Calculated properties

## monoclinic InGaB₄N₆ (#8)
r2SCAN meta-GGA results
theoretical energy gap: 0.90 eV

## monoclinic C₁₃H₁₀Br₂N₂ (#15)
HSE06 hybrid DFT results
theoretical energy gap: 4.48 eV